At the DFT-r2SCAN level, GaAlB2N4 (space group #156) shows a volume of the unit cell of 67.41 Å³, a number of formula units Z of 1 and a volume per atom of 8.426 Å³. According to DFT-r2SCAN, UIr2Si2 (space group #129) has a volume of the unit cell of 167.6 Å³ and a number of atoms in the cell of 10. At the r²SCAN+rVV10 level, Ca3Ga4O9 (space group #35) shows a unit cell volume of 1263 Å³, a number of formula units Z of 6 and a volume per atom of 13.16 Å³. At the DFT-r2SCAN level, Hf2TiZrO8 (space group #82) shows a unit cell volume of 262.9 Å³, a number of formula units Z of 2 and a volume per atom of 10.95 Å³. According to DFT-PBEsol, YGaH6 (space group #166) has a unit cell volume (hexagonal axes, 24 atoms) of 198.4 Å³. According to r²SCAN+D3(BJ), BNbO4 (space group F-43m) has a cell volume of 437.0 Å³ and a number of atoms in the cell of 24. According to DFT-r2SCAN, Na4ZnBeO4 (space group I222) has a unit cell volume (20 atoms) of 233.2 Å³ and a volume per atom of 11.66 Å³. At the PET-OMat-S (machine-learned potential) level, HfZrTa2Nb2 (space group #8) shows a conventional cell volume (12 atoms) of 234.9 Å³. According to DFT-r2SCAN, CsPrRu4SiAs3 (space group #99) has a cell volume of 213.7 Å³ and a number of atoms in the cell of 10. According to r²SCAN+D3(BJ), ZnGa2S4 (space group #166) has a unit cell volume (hexagonal axes, 21 atoms) of 420.1 Å³. At the DFT-r2SCAN level, Sc2Cu2In (space group #127) shows a cell volume (10 atoms) of 179.1 Å³. At the DFT-PBEsol level, Ge3C (space group #156) shows a volume of the unit cell (Z = 2) of 136.8 Å³. At the GFN1-xTB (tight binding) level, NaCl-type AgCl shows a volume of the conventional unit cell of 173.7 Å³ and a number of formula units Z of 4. At the MACE-MPA-0 (machine-learned potential) level, FeCo4Pt (space group #216) shows a unit cell volume (Z = 4) of 292.8 Å³. According to DFT-r2SCAN, Ca3RuO6 (space group P21/c) has a unit-cell volume (Z = 2) of 252.8 Å³. According to r²SCAN+rVV10, BaAlGeF (space group P4/nmm) has a cell volume of 174.2 Å³ and a number of atoms in the cell of 8. At the PET-OMat-S (machine-learned potential) level, TaSbO5 (space group #107) shows a conventional cell volume (Z = 2) of 264.3 Å³. According to DFT-PBE, In2Al3P2As3 (space group #160) has a volume of the unit cell (hexagonal axes, 30 atoms) of 739.4 Å³ and a volume per atom of 24.64 Å³. According to r²SCAN+D4, SiTeS (space group P21/c) has a unit cell volume of 360.2 Å³ and a number of atoms in the cell of 12. According to BEEF-vdW, double perovskite La2MgTiO6 has a cell volume of 252.6 Å³ and a number of formula units Z of 2. At the DFT-r2SCAN level, BaLaON (space group #26) shows a conventional cell volume of 193.7 Å³ and a number of formula units Z of 2. At the PET-MAD-S 1.6+D3(BJ) (machine-learned potential) level, CuHFCl (space group R3m) shows a unit cell volume (hexagonal axes) of 203.7 Å³, a number of atoms in the cell of 12 and a volume per atom of 16.97 Å³. At the DFT-r2SCAN level, K2Sn3Te5 (space group #12) shows a cell volume V (20 atoms) of 756.1 Å³. According to DFT-r2SCAN, InAlSe2 (space group #2) has a volume of the conventional unit cell of 224.6 Å³, a number of atoms in the cell of 8 and a volume per atom of 28.08 Å³.